Computed values

Crystal	Space group	System	Theory	Calculated energy band gap [eV]	lab value
ZrMoN	P31m	-	HSE06	0.00	-
Zn₂OS	I4̄2d	-	mBJ	2.91	ZnO0.5S0.5 (alloy): band gap 2.6 eV (film)
Mg₃CrAu₁₂	P4/mmm	-	r2SCAN	0.00	-
CsPbI₂Cl	P4/mmm	-	HSE06	1.87	-
Sc₃CoRh₂Pt₆	C2/m	(001) biaxial strain, ε = -3.6%	r2SCAN	0.00	-
HfVO₄	I4₁md	-	HSE06	2.46	-
Ti₃CN₂	P4/nmm	-	HSE12s	0.00	-
Ti₂V₂Mn	I4/mmm	-	HSE06	0.00	-